When KTlGeSeS2 (P-1) is calculated with r²SCAN+rVV10, the m_e* is 1.10 m_e. When monoclinic InSnF7 (P21/c, no. 14) is calculated with r2SCAN, the m_e* is 0.43 m_e. We ran r2SCAN on trigonal CsPbO6I (P312, no. 149) and found that its m_e* is 0.54 m_e. We ran r²SCAN+rVV10 on KAtBr2 (R-3m) and found that its m_e* is 0.64 m_e. When monoclinic Pt2IrO6 (C2/m, no. 12) is calculated with r²SCAN+rVV10, the m_e* is 3.20 m_e. We ran r²SCAN+U on monoclinic Rb2KUF6 (P21/c, no. 14) and found that its m_e* is 0.54 m_e. When orthorhombic LiCuFeO4 (Imma, no. 74) is calculated with r²SCAN+U, the m_e* is 2.70 m_e. When RaSr2MgSi2O8 (P-3m1) is calculated with r2SCAN, the m_e* is 0.39 m_e. When orthorhombic Ge2H6O2Se (Cmcm, no. 63) (on the lattice of Ge2H6O2S) is calculated with HSE06+D3 (remark: doubtful), the m_e* is 0.83 m_e. We ran HSE06+D3(BJ) on a free-standing 2D crystal of orthorhombic InSbTe3 (Pnma, no. 62) (3 layers) and found that its m_e* is 0.34 m_e. We ran r²SCAN+rVV10 on triclinic C10H15LiO2S (P-1, no. 2) and found that its m_e* is 7.20 m_e. When tetragonal GdCuOS (P4/nmm, no. 129) is calculated with r2SCAN, the m_e* is 0.40 m_e. We ran mTASK on rhombohedral Ba2TlSbO6 (R-3, no. 148) and found that its m_e* is 0.33 m_e. When K2CrNp2S6 (C2/m) is calculated with r²SCAN+rVV10, the m_e* is 3.40 m_e. When monoclinic Tl3BiSc2Te6 (C2/m, no. 12) is calculated with r²SCAN+rVV10, the m_e* is 0.30 m_e. When Mg2Hg2ZnSe5 (R3m) is calculated with r2SCAN, the m_e* is 0.08 m_e. When tetragonal NOIF4 (I4cm, no. 108) (at 1 GPa) is calculated with HSE06+D3, the m_e* is 2.74 m_e. When tetragonal Sr2Au2MgO2Se2 (I4/mmm, no. 139) is calculated with r²SCAN+D3(BJ)-ATM, the m_e* is 0.15 m_e. When orthorhombic Tl2PtS2 (Pbam, no. 55) is calculated with r2SCAN, the m_e* is 0.43 m_e. When hexagonal W7MoSe16 (P-6m2, no. 187) is calculated with r²SCAN+rVV10, the m_e* is 0.70 m_e. When monoclinic Na3La2TmTe6 (C2/m, no. 12) is calculated with r²SCAN+rVV10, the m_e* is 0.52 m_e. When triclinic BaHf15O31 (P1, no. 1) is calculated with r2SCAN, the m_e* is 24.00 m_e. When C4H14Na2O9S4 (Pc) is calculated with r²SCAN+rVV10, the m_e* is 21.00 m_e. When triclinic C17H12BrFN2O2 (P-1, no. 2) is calculated with r²SCAN+rVV10, the m_e* is 4.10 m_e.